Within r2SCAN+rVV10, Dy(H₂PO₂)₃ (space group C2/m) (remark: 4f levels left out) is found to have a theoretical least direct gap slope with log volume of 3.06 eV and a hydrostatic bulk modulus of 15.5 GPa. GaAlAsP (space group R3m) was studied in r2SCAN, where its theoretical least direct gap slope with log volume equals -5.44 eV and its hydrostatic bulk modulus equals 80.7 GPa. Within r2SCAN, Co₂Ge₃Se₃ (space group R3̄) is found to have a theoretical least direct gap slope with log volume of -2.17 eV and a hydrostatic bulk modulus of 107 GPa. Within r2SCAN+rVV10, Sn₃GeS₄ (space group Pm) is found to have a theoretical least direct gap slope with log volume of 4.87 eV and a hydrostatic bulk modulus of 30.0 GPa. YMoN₃ (space group C2/c) was studied in r2SCAN, where its theoretical least direct gap slope with log volume equals -2.79 eV and its hydrostatic bulk modulus equals 43.7 GPa. Sr3BiGaO6 (space group P21/c) was studied in r2SCAN, where its theoretical least direct gap slope with log volume equals 1.98 eV and its hydrostatic bulk modulus equals 81.7 GPa. Within r2SCAN, VO(AsO₄) (space group P2₁/c) is found to have a theoretical least direct gap slope with log volume of -0.58 eV. Cu2O(SeO4) (space group C2/m) was studied in r2SCAN, where its theoretical least direct gap slope with log volume equals -1.18 eV, its log moment slope with log volume equals 0.07 and its hydrostatic bulk modulus equals 66.1 GPa. Within r2SCAN+rVV10, α-BeI₂ is found to have a theoretical least direct gap slope with log volume of 4.09 eV and a hydrostatic bulk modulus of 9.8 GPa. Within r2SCAN+U, MnGaMoO₆ (space group P4₂nm) is found to have a theoretical least direct gap slope with log volume of -2.27 eV, a log moment slope with log volume of 0.65 and a hydrostatic bulk modulus of 232 GPa. Ba₄Mn₃ZrO₁₂ (space group R3̄m) was studied in r2SCAN+U, where its theoretical least direct gap slope with log volume equals -3.89 eV, its log moment slope with log volume equals 0.40 and its hydrostatic bulk modulus equals 134 GPa.